First-principles data

formula  space group  theory  result
rhombohedral As2LaZr  R-3m  r2SCAN  DOS at the Fermi level 0.44 per eV per atom
tetragonal Al8Cu4Dy  I4/mmm  r2SCAN  relative change in cell parameter a (%) for a relative volume change of 1% 0.33; linear strain along c (%) per 1% increase in volume 0.34